First-principles data

| formula | symmetry | system | theory | remark | result |
|---|---|---|---|---|---|
| tavorite LiFe(SO$_4$)F | P-1 | - | r²SCAN+U and HSE06 | - | frequency of the strongest IR mode 1158 cm^-1; intensity of the strongest IR band 928 km/mol; total intensity of the IR-active modes 4236 km/mol; highest infrared-active longitudinal optical mode frequency 1252 cm^-1 |
| monoclinic RbAuBr$_3$ | C2/m | - | hybrid DFT (HSE06) | - | theoretical E$_g$ 0.77 eV |
| triclinic BaAg$_2$SiTe$_3$Se | P1 | - | HSE06 with spin–orbit coupling | - | intrinsic conductivity per unit relaxation time (σ/τ) along the best-conducting principal axis at T = 300 K 2.4e-05 ×10¹⁸ per Ω m s; intrinsic conductivity per unit relaxation time (σ/τ) along the best-conducting principal axis at T = 600 K 0.014 ×10¹⁸ per Ω m s; intrinsic conductivity per unit relaxation time (σ/τ) along the best-conducting principal axis at T = 900 K 0.14 ×10¹⁸ per Ω m s; undoped conductivity-to-relaxation-time ratio in the second most conductive principal direction at 300 K 2.1e-05 ×10¹⁸ per Ω m s; undoped conductivity-to-relaxation-time ratio in the second most conductive principal direction at 600 K 0.012 ×10¹⁸ per Ω m s; undoped conductivity-to-relaxation-time ratio in the second most conductive principal direction at 900 K 0.13 ×10¹⁸ per Ω m s |
| monoclinic RuIr$_3$Co$_4$ | C2/m | spiral order, spins rotating in 120° steps | DFT (LDA) | - | largest atomic spin magnetic moment 0.014 μB |
| monoclinic MgWO$_4$ | C2/c | - | DFT (r2SCAN) | - | electric field gradient V$_{zz}$ at Mg 4.13 ×10²¹ V/m²; (V$_{xx}$ − V$_{yy}$)/V$_{zz}$ at the Mg site 0.62; magnitude of C$_Q$(Mg) 19.8 MHz; max. NQR freq. (Mg) 5.59 MHz; electric field gradient V$_{zz}$ at W 25.4 ×10²¹ V/m²; (V$_{xx}$ − V$_{yy}$)/V$_{zz}$ at the W site 0.62 |
| spinel Lu$_2$MgSe$_4$ | - | - | r²SCAN+rVV10 and r²SCAN | - | average ħω_LO 28 meV |
| monoclinic Ba$_2$GaSbN | P2$_1$/m | - | r²SCAN+rVV10 | - | ε$_2$ at 3 eV excluding the intraband (Drude) term 8.4; ε$_2$ at 5 eV excluding the intraband (Drude) term 7.1 |
| tetragonal Ba$_2$In$_2$O$_5$ | P4/mmm | electron transport | r²SCAN with spin–orbit coupling | The undoped crystal's own electrons and holes change the coefficient by 10 μV/K or more up to 10¹⁸ per cm³ at 900 K, and the second set's often at heavier doping and lower temperature too. Those values hang on the gap, and on giving electrons and holes the same relaxation time. r2SCAN usually makes a gap too narrow. HSE06 gives these bands a gap of 1.45 eV | S (300 K, doping 1e+18 cm⁻³) -305 μV K⁻¹; S (300 K, doping 1e+19 cm⁻³) -129 μV K⁻¹; S (300 K, doping 1e+20 cm⁻³) -35 μV K⁻¹ |